DFT results

Task: estimate the WC result for TiC in P63/mmc (at 6 GPa).
Answer: mean density of states in a window of roughly ±0.2 eV centred on E_F 0.254 states/eV per atom and avg. Fermi velocity v_F 4.367 10⁵ m/s